Formula & Space group & Case & Theory & Remark & Result \\
\hline
Cr2InB & P63/mmc & - & PET-OMat-S (machine-learned potential) & - & lowest q = 0 optical phonon frequency ν$_{opt}$ (minus sign if imaginary) 64.62 1/cm \\
trigonal SrAg$_2$Se$_2$ & P$\bar{3}$m1 & - & HSE06 & - & lowest q = 0 optical phonon frequency ν$_{opt}$ (minus sign if imaginary) 52.58 1/cm \\
tetragonal LaScP$_2$ & P4/mmm & - & GGA-PBEsol & - & lowest q = 0 optical phonon frequency ν$_{opt}$ (minus sign if imaginary) 53.62 1/cm \\
Zr2BP & Cmcm & - & PET-OMat-S (machine-learned potential) & - & lowest q = 0 optical phonon frequency ν$_{opt}$ (minus sign if imaginary) 63.02 1/cm \\
Zr3S5Te & P3m1 & - & r²SCAN+rVV10 & - & lowest q = 0 optical phonon frequency ν$_{opt}$ (minus sign if imaginary) 21.99 1/cm \\
cubic CsInH$_4$ & F$\bar{4}$3m & - & r²SCAN & - & lowest q = 0 optical phonon frequency ν$_{opt}$ (minus sign if imaginary) -77.21 1/cm; ⟨ε$_∞$⟩ 2.586; direction-averaged n(0) 1.608; linear birefringence (e-ray index minus o-ray index) 0.000 \\
Pb2MgSnTe4 & R3m & +1% biaxial strain in the (11-20) plane & GGA-PBEsol & - & lowest q = 0 optical phonon frequency ν$_{opt}$ (minus sign if imaginary) 40.94 1/cm \\
Hg2Zn3S2Te3 & R3m & +4.5% shear strain between [1-100] and [11-20] & GGA-PBEsol & doubtful: differences from other cells or methods may come from unequal k-meshes, smearings or other settings & lowest q = 0 optical phonon frequency ν$_{opt}$ (minus sign if imaginary) 17.17 1/cm \\
cubic CaPbScIn & F$\bar{4}$3m & - & LDA & - & lowest q = 0 optical phonon frequency ν$_{opt}$ (minus sign if imaginary) 101.8 1/cm \\
orthorhombic HfSSe & Pmn2$_1$ & - & rVV10 & - & lowest q = 0 optical phonon frequency ν$_{opt}$ (minus sign if imaginary) 15.54 1/cm \\
Cu2HgSnS4 & I-42m & +1.5% biaxial strain in the (001) plane & MACE-MPA-0 (machine-learned potential) & - & lowest q = 0 optical phonon frequency ν$_{opt}$ (minus sign if imaginary) 45.31 1/cm \\
orthorhombic Rb$_2$PdOSe & Imm2 & +3.6% shear strain between [010] and [001] & HSE06 & - & lowest q = 0 optical phonon frequency ν$_{opt}$ (minus sign if imaginary) 46.16 1/cm \\
orthorhombic ScIrGa$_2$ & Cmcm & at 1.5 GPa & PET-OMat-S (machine-learned potential) & - & lowest q = 0 optical phonon frequency ν$_{opt}$ (minus sign if imaginary) 72.78 1/cm \\
trigonal ZnHgTe$_2$ & P3m1 & - & r²SCAN & - & lowest q = 0 optical phonon frequency ν$_{opt}$ (minus sign if imaginary) 26.50 1/cm; lattice thermal conductivity at room temperature, averaged over x, y and z 1.830 W/m·K; lattice thermal conductivity perpendicular to the c axis at room temperature 2.031 W/m·K; mean κ$_{lat}$ of the monoisotopic crystal at room temperature 1.845 W/m·K \\
orthorhombic Hg$_3$STe$_2$ & Imm2 & - & GGA-PBEsol & - & lowest q = 0 optical phonon frequency ν$_{opt}$ (minus sign if imaginary) 20.62 1/cm \\
orthorhombic Tl$_3$VO$_4$ & Imm2 & +1.5% uniaxial strain along [100] & GGA-PBEsol & - & lowest q = 0 optical phonon frequency ν$_{opt}$ (minus sign if imaginary) 21.00 1/cm; ⟨ε$_∞$⟩ 5.817; direction-averaged n(0) 2.412 \\
W4Nb3Mo & Cm & - & GGA-PBEsol & - & lowest q = 0 optical phonon frequency ν$_{opt}$ (minus sign if imaginary) 144.1 1/cm \\
hexagonal YTaN$_2$ & P6$_3$/mmc & - & optB88-vdW & - & lowest q = 0 optical phonon frequency ν$_{opt}$ (minus sign if imaginary) 93.74 1/cm \\
monoclinic Cu$_2$ZnSiS$_2$Te$_2$ & C2 & - & PET-MAD-S 1.6 (machine-learned potential) & - & lowest q = 0 optical phonon frequency ν$_{opt}$ (minus sign if imaginary) 71.25 1/cm \\
BaInBi & P3m1 & - & GGA-PBEsol & - & lowest q = 0 optical phonon frequency ν$_{opt}$ (minus sign if imaginary) 79.58 1/cm \\
orthorhombic Al$_2$NP & Pmn2$_1$ & - & r²SCAN & - & lowest q = 0 optical phonon frequency ν$_{opt}$ (minus sign if imaginary) 108.3 1/cm; lattice thermal conductivity at room temperature, averaged over x, y and z 36.81 W/m·K; mean κ$_{lat}$ of the monoisotopic crystal at room temperature 36.82 W/m·K \\
hexagonal SiGe & P6$_3$mc & - & PET-OMat-S (machine-learned potential) & - & lowest q = 0 optical phonon frequency ν$_{opt}$ (minus sign if imaginary) 52.01 1/cm \\
tetragonal Rb$_2$Sc$_2$F$_4$Br$_3$Cl & I4mm & -4.5% biaxial strain in the (001) plane, other dimensions held & r²SCAN & - & lowest q = 0 optical phonon frequency ν$_{opt}$ (minus sign if imaginary) -129.6 1/cm; ⟨ε$_∞$⟩ 2.872; direction-averaged n(0) 1.695; linear birefringence (e-ray index minus o-ray index) 0.162 \\
Al2Tl2SSe3 & P3m1 & - & HSEsol & - & lowest q = 0 optical phonon frequency ν$_{opt}$ (minus sign if imaginary) 32.10 1/cm \\